Calculated properties

When InSnBi [Pnma, #62] is calculated with r2SCAN+rVV10, the density is 8.42 g cm⁻³, the formation energy ΔE$_{cp}$ relative to the most competing phases is 119 meV/atom, the atomisation energy per atom is 2.79 eV atom⁻¹ and the total density of states (TDOS) at E$_F$ is 0.49 per eV per atom.

When the (12-30) surface of Sc3Co2In4 [P-6] is calculated with r2SCAN, the γ$_{surf}$ is 1.3 J/m².

When a neutral Ta vacancy in Ta3Pt [Pm-3n] (32-atom cell) is calculated with optPBE-vdW, the density of states within about 0.4 eV of the Fermi energy is 0.859 states/eV per atom.

When CaV$_2$Ru$_3$ [P4/mmm, #123] is calculated with r2SCAN, the absorption cross section per unit volume of a small sphere in water from 400 to 700 nm is 8.0 μm²/μm³ and the absorption cross section per unit volume of a small sphere in water from 700 to 1350 nm is 3.0 μm²/μm³.

We ran r2SCAN+rVV10 on C$_9$H$_{13}$N$_3$O [P$\bar{1}$, #2] and found that its average Bader volume of C is 9.7 Å3, its average Bader volume of H is 5.5 Å3, its average Bader volume of O is 16.5 Å3 and its average Bader volume of N is 13.0 Å3.

When NiRh4CuAl2 [P4/mmm] is calculated with r2SCAN, the formation energy from the elements is -0.6 eV atom⁻¹.

When CsNaMnCl$_6$ [P312, #149] is calculated with r2SCAN+U+rVV10, the calculated minimum direct band gap is 1.50 eV.

We ran r2SCAN on the Sr$_3$Rh$_8$B$_6$(001) surface [Fmmm, #69] (top layer a half-occupied layer of Rh, then Sr) and found that its vacuum work function is 3.1 eV.

We ran HSE06 on the Si-N pair (SiLa–NO) in hexagonal La$_2$O$_3$ (remark: the host may rearrange around N_O(+1)) and found that its binding energy of the complex (positive if bound) for N$_{\mathrm{O}}$ (q = +1) + Si$_{\mathrm{La}}$ (q = +1) -> (N$_{\mathrm{O}}$–Si$_{\mathrm{La}}$) (q = +2) is 0.68 eV.

We ran r2SCAN on MgAgAl$_4$ [C2/m, #12] (under biaxial strain of +1.6% in the (001) plane) and found that its lattice parameter a is 5.067 Å, its b lattice parameter is 8.816 Å, its cell parameter along the c axis is 4.955 Å, its density is 3.838 g cm⁻³, its average nearest-neighbor distance is 2.846 Å and its d$_{min}$(Al–first shell) is 2.837 Å.

We ran r2SCAN with HSE06 band edges on a H interstitial defect (H$_{\mathrm{i}}$) in Pb$_4$ZrTi$_3$O$_{12}$ [I4mm, #107] (at the defect's most favorable μ limit) and found that its formation energy with the Fermi level at midgap is 0.82 eV.

We ran MACE-MPA-0 (machine-learned potential) on PdAu2InBi [P3m1] and found that its cell volume per atom is 25 Å³/atom.

We ran PBEsol on CsNaPo [P4/nmm] and found that its electron band mass is 0.17 m_0.

When a-GeS (atomic ratio Ge:S = 44:56) is calculated with r2SCAN+rVV10 (remark: a learned potential made the glass), the electronic dielectric constant is 7.07 and the static dielectric constant is 13.5.

We ran r2SCAN on Ag2Al2S3O [Pc] and found that its formation energy from the elements is -1.2 eV atom⁻¹.

When Pt$_4$B$_3$ [C2/c, #15] is calculated with r2SCAN, the average Bader volume of Pt is 17.3 Å3 and the average Bader volume of B is 6.3 Å3.

When BiAlIrO$_6$ [P$\bar{3}$1c, #163] is calculated with r2SCAN, the absolute value of eQV_zz/h at the aluminum nucleus is 0.995 MHz, the highest Al NQR frequency is 0.293 MHz, the zz component of the O electric-field-gradient tensor in its principal axis system is 7.56 ×10²¹ V/m², the asymmetry parameter of the electric field gradient at O is 0.47, the absolute value of eQV_zz/h at the oxygen nucleus is 4.68 MHz and the highest O NQR frequency is 1.35 MHz.

We ran PBEsol on Pb$_2$CdSSe$_2$ [I4mm, #107] and found that its density of states within about 0.2 eV of the Fermi energy is 0.074 states/eV per atom.

When Ba$_2$RuIrGe$_2$ [P$\bar{4}$m2, #115] is calculated with r2SCAN+rVV10, the average Bader volume of Ba is 32.7 Å3, the average Bader volume of Ru is 18.8 Å3, the average Bader volume of Ir is 21.8 Å3 and the average Bader volume of Ge is 24.0 Å3.

When NaAl$_2$S$_3$I [Cm, #8] (using the AgAl$_2$S$_3$I cell parameters) is calculated with PBEsol (remark: without LO-TO splitting), the highest Γ-point phonon frequency is 481 cm^-1.

When the Mg-Ag pair (MgZn–AgZn) in ZnO is calculated with HSE06, the binding energy of the complex (positive if bound) for p-type limit, E$_F$ = E$_v$ is 0.01 eV, the binding energy of the complex (positive if bound) for E$_F$ = E$_v$ + E$_g$/2 is 0.03 eV, the binding energy of the complex (positive if bound) for n-type limit, E$_F$ = E$_c$ is 0.03 eV and the binding energy of the complex (positive if bound) for neutral pair from neutral constituents is 0.01 eV.

When the PdAgZn$_2$(110) surface [Fm$\bar{3}$m, #225] (8.7 Å thick film) is calculated with TM (remark: doubtful: it includes the strain energy of another functional's geometry), the γ$_{surf}$ is 1.4 J/m².

We ran r2SCAN on YScNpO$_6$ [P$\bar{3}$1c, #163] and found that its energy above the convex hull is 32 meV/atom, its atomisation energy per atom is 6.78 eV atom⁻¹, its density is 6.27 g cm⁻³ and its SOC-corrected formation energy is -3.530 eV atom⁻¹.

We ran r2SCAN+SOC on the CuAuSn(110) surface [F$\bar{4}$3m, #216] (10.7 Å thick film) and found that its γ$_{surf}$ is 0.9 J/m².